orthorhombic BaHo2Te4 [#62]
functional: r2SCAN+rVV10
electron density of states mass: 0.50 m_e
effective density of conduction states at 300 K: 8.8e+18 per cm³
distance to the next conduction band: 0.22 eV
hole mass: 0.50 m_e
hole density of states mass: 0.79 m_e
effective density of valence states at 300 K: 1.8e+19 per cm³

orthorhombic Mn4Pd3Zn [#47]
functional: r2SCAN meta-GGA
density: 8.58 g/cm³
energy above competing phases: 50 meV/atom
cohesive energy: 3.73 eV/atom
states at Fermi level: 0.35 per eV per atom